Computed values

When skutterudite CeFe₄P₁₂ is calculated with r2SCAN+D4, the spin moment of Ce is 0.00 μB.

When the cerium rhodium arsenide CeRhAs (#62) is calculated with vdW-DF-cx, the spin moment of Ce is 0.00 μB.

When intermetallic CeSn₃ (#221) is calculated with PBE0, the spin moment of Ce is 1.01 μB.

When cerium monosilicide (#62) is calculated with DFT (r2SCAN), the spin moment of Ce is 1.09 μB.

We ran B3LYP on tetragonal CeC2 (I4/mmm) and found that its spin moment of Ce is 0.95 μB. Measurements on it find an ordered moment of 1.74 μB (tetragonal, for Ce, 4.2 K).